When RbMgAsCl₆ [No. 149] is calculated with r2SCAN+rVV10, the m_e* is 1.90 mₑ.
We ran DFT (r2SCAN) on SrZn(CO₃)₂ [No. 148] and found that its m_e* is 0.95 mₑ.
When BeGaAlSe₄ [No. 82] is calculated with DFT (r2SCAN), the m_e* is 0.24 mₑ.
When C₁₉H₁₆ClNO₃ [No. 4] is calculated with r2SCAN+rVV10, the m_e* is 18.00 mₑ.